Computed values

Compound; Symmetry; Method; Largest atomic moment [μB]; Magnetisation [T]; Lead of parallel spins over the best other order [meV per magnetic atom]
RbCu2VO5; P4mm; r2SCAN; 0.51; 0.00; -77